DFT results

Crystal & Functional & Elastic constant C11 [GPa] & Elastic constant C12 [GPa] & Elastic constant C13 [GPa] & Elastic constant C33 [GPa] & Elastic constant C44 [GPa] & Elastic constant C14 [GPa] \\
\hline
rhombohedral PrNiO₃ & r²SCAN+U & 279 & 132 & 123 & 310 & 98.7 & 3.0 \\